First-principles data

Within r2SCAN+U, Tm2CrSbO7 (Imma) is found to have a unit cell volume (44 atoms) of 513.9 Å³. Within revTPSS, Sc$_2$MnCo$_3$ (R$\bar{3}$m) is found to have a unit cell volume (hexagonal axes, 18 atoms) of 240.3 Å³.